{"formula": "cesium tungsten oxide (Cs₃WO₈)", "sg": "I4̄2m", "xc": "revTPSS", "volume of the conventional unit cell [Å³]": 467.0, "number of atoms in the cell": 24}
{"formula": "CoSnO₃ (cobalt metastannate)", "sg": "R3̄", "xc": "MACE-MPA-0 (machine-learned potential)", "volume of the conventional unit cell (hexagonal axes, 30 atoms) [Å³]": 356.5}
{"formula": "copper vanadium oxide (Cu₃VO₃)", "sg": "P3̄", "xc": "r2SCAN+U", "volume of the conventional unit cell (28 atoms) [Å³]": 313.6}
{"formula": "Sc-Zr-Zn compound ScZrZn₆", "sg": "P6̄m2", "xc": "DFT (PBEsol)", "volume of the conventional unit cell (8 atoms) [Å³]": 125.5}
{"formula": "Y6GeSe2S3", "sg": "C2/m", "xc": "r2SCAN meta-GGA", "volume of the conventional unit cell (24 atoms) [Å³]": 547.7}
{"formula": "calcium magnesium titanium oxide (Ca₃MgTi₄O₁₂)", "sg": "Pm", "xc": "BEEF-vdW", "volume of the conventional unit cell [Å³]": 229.0, "number of atoms in the cell": 20, "volume per atom [Å³]": 11.45}
{"formula": "Hf-Zr-Mo compound HfZrMo₄", "sg": "F4̄3m", "xc": "HSE06 hybrid DFT", "volume of the conventional unit cell [Å³]": 430.3, "number of formula units Z": 4}
{"formula": "CaIn2TiO6", "sg": "R3", "xc": "r2SCAN meta-GGA", "volume of the conventional unit cell (hexagonal axes) [Å³]": 373.4, "number of atoms in the cell": 30}
{"formula": "4H-tin(IV) sulfide", "xc": "PBE+D3(BJ)", "volume of the conventional unit cell [Å³]": 135.5, "number of formula units Z": 2, "volume per atom [Å³]": 22.58}
{"formula": "lithium manganese vanadium oxide (LiMn₂VO₆)", "sg": "R3", "xc": "r2SCAN+rVV10", "volume of the conventional unit cell (hexagonal axes) [Å³]": 277.8, "number of atoms in the cell": 30, "volume per atom [Å³]": 9.260}
{"formula": "iron aluminum germanide (Fe₆Al₉Ge)", "sg": "P4mm", "xc": "r2SCAN meta-GGA", "volume of the conventional unit cell [Å³]": 199.7, "number of atoms in the cell": 16}
{"formula": "GaPSe4", "sg": "I-4", "xc": "revPBE+D3(BJ)", "remark": "doubtful: it relaxed to a cell whose proportions differ from the given one's by over 8%", "volume of the conventional unit cell [Å³]": 291.6, "number of atoms in the cell": 12}